{"formula": "Ba2P7Cl", "sg": "P21/m, #11", "xc": "r2SCAN+rVV10", "energy above the convex hull [meV atom⁻¹]": 0.0, "cohesive energy [eV atom⁻¹]": 4.06, "mass density [g/cm³]": 3.47}
{"formula": "MgAgSn", "sg": "I4/mmm, #139", "case": "(1 1 0) facet, film thickness 6.8 Å", "xc": "hybrid DFT (HSE06)", "remark": "doubtful: it includes the strain energy of another functional's geometry", "surface energy σ [J m⁻²]": 0.69}
{"formula": "CsCm2F8", "sg": "C2/m", "xc": "DFT (r2SCAN)", "formation energy with SOC [eV atom⁻¹]": -3.765, "D(EF) with spin-orbit interaction [per eV per atom]": 0.66}
{"formula": "monoclinic CaGa2O4", "xc": "DFT (r2SCAN)", "static k value": 10.5, "experiment": "CaGa2O4 (phase not stated): static permittivity = 10.6 (ceramic, microwave frequency, sintered at 1275 C)"}
{"formula": "Cu2ZnHfS4", "sg": "I-42m", "xc": "DFT (r2SCAN)", "B/G": 3.77, "compressional wave velocity [km/s]": 4.55, "transverse acoustic velocity [km/s]": 2.01, "mean acoustic wave velocity [km/s]": 2.27, "Debye temperature θD [K]": 251, "minimum lattice thermal conductivity [W/mK]": 0.65}
{"formula": "ordered Mg0.5Hg0.5Te", "sg": "R3m, #160", "case": "neutral vacant Mg site (Va_Mg), at the Mg-rich extreme", "xc": "r2SCAN+rVV10", "net moment change [Bohr magnetons]": 0.0}
{"formula": "CaPbSn2O6", "sg": "Pmm2, #25", "xc": "DFT (r2SCAN)", "unit-cell parameter a [Å]": 4.044, "b lattice parameter [Å]": 8.112, "c-axis lattice parameter [Å]": 4.116, "mass density [g/cm³]": 7.141, "mean distance to the closest neighbouring atom [Å]": 2.122, "shortest Pb nearest-neighbor distance [Å]": 2.533}
{"formula": "CaYPd6", "sg": "P-6m2, #187", "xc": "DFT (r2SCAN)", "σ_abs/V for a small spherical nanoparticle in water at λ = 400–700 nm [μm²/μm³]": 13, "σ_abs/V for a small spherical nanoparticle in water at λ = 700–1350 nm [μm²/μm³]": 7.6}
{"formula": "I4/mmm Pt2Si (101)/Imm2 SrSi6N8 (010) junction", "xc": "r2SCAN+rVV10", "minimum interfacial distance [Å]": 2.17, "interface dipole [eV]": -0.15}
{"formula": "F-43m NbRuSb(100) on Pnnm OsAs2(101)", "xc": "r2SCAN+rVV10", "W_sep [J m⁻²]": 2.92, "minimum interfacial distance [Å]": 2.40, "interface dipole [eV]": -1.03}
{"formula": "MgZn4Al", "sg": "Immm, #71", "xc": "DFT (r2SCAN)", "avg. Bader charge (Mg) [e]": 1.59, "avg. Bader charge (Zn) [e]": -0.57, "avg. Bader charge (Al) [e]": 0.69}
{"formula": "CeCd(AsO4)2", "sg": "I-4m2, #119", "xc": "DFT (r2SCAN)", "theoretical direct gap Eg^dir [eV]": 2.02}
{"formula": "YMgInS4", "sg": "Imma, #74", "xc": "r2SCAN shifted to the HSE06 gap", "n (E ∥ a, λ = 589 nm)": 2.48, "n (E ∥ b, λ = 589 nm)": 2.52, "refractive index along the c axis at 589 nm": 2.47}
{"formula": "amorphous Hf70Ba30 oxide", "xc": "r2SCAN+rVV10", "remark": "a learned potential made the glass; this method failed its lab check; its conductivities tend to be low", "vibrational thermal conductivity at 600 K in the Allen–Feldman model [W/mK]": 0.707}
{"formula": "CaBiO3", "sg": "R3, #146", "xc": "DFT (r2SCAN)", "wavenumber ν̃ of the most intense IR line [cm-1]": 316, "intensity of the strongest IR band [km/mol]": 1231, "combined IR intensity of all vibrational modes [km/mol]": 4810, "highest LO frequency of the IR-active modes [cm-1]": 566}
{"formula": "V3OI7", "sg": "P3m1", "xc": "hybrid DFT (HSE06)", "largest magnitude of the magnetisation integrated over one V-centred atomic sphere [Bohr magnetons]": 1.60}